Simulation summary

tetragonal NiCo2Cd3 (space group P4/mmm, no. 123), at the lattice parameters of NiCo2Al3; DFT-PBEsol; mean distance to the nearest neighbour 2.457 Å; mean distance from the Cd site to its 8 nearest neighbours 2.457 Å
amorphous Hf-Ba-O (cation ratio Hf:Ba = 61:39); r2SCAN+rVV10 (remark: a learned potential made the glass; this method failed its lab check; its conductivities tend to be low); Allen-Feldman thermal conductivity at 300 K 0.574 W/(m K); thermal diffusivity at 300 K 0.279 mm²/s
monoclinic CaAgBiSe3 (space group P21/m, no. 11); r2SCAN+rVV10; energy above hull 80 meV/atom; cohesive energy 3.59 eV/atom; density 6.44 g/cm³; formation energy with spin-orbit coupling -0.869 eV/atom
cubic TiPdCoGa (space group F-43m, no. 216); DFT-HSE06; lowest optical phonon at the zone centre (negative if imaginary) 174.0 cm⁻¹
Li2Ba2SbBi (space group P-6m2); DFT-r2SCAN; computed band gap 1.04 eV
orthorhombic MnOSe (space group Pnma, no. 62); r2SCAN+rVV10; bulk modulus 47 GPa
orthorhombic Sr2HfS4 (space group Pbam, no. 55), +1% [010] uniaxial strain, lateral dimensions fixed; DFT-r2SCAN; energy relative to the unstrained cell 0.575 meV/atom; uniaxial stress, positive in tension 0.728 GPa
PbZr2O2 (space group I4/mmm), (105) surface; DFT-r2SCAN; surface energy 1.02 J/m²
tetragonal BiCd2BF4 (space group I-4, no. 82); DFT-HSE06; volume 25.4 Å³ per atom
tetragonal MgGeBi2 (space group P4/mmm, no. 123); DFT-HSE06; computed band gap 0.00 eV
tetragonal CaAuIn5 (space group P4/mmm, no. 123); DFT-r2SCAN; shear modulus 15.0 GPa; Young's modulus 41.0 GPa; Poisson ratio 0.37; density 7.73 g/cm³; hydrostatic bulk modulus 52.7 GPa; universal anisotropy index 1.2
rhombohedral CuCo5O8 (space group R-3m, no. 166); r2SCAN+U; electron mass (in the ab plane) 1.9 m_e; electron mass (along c) 7.4 m_e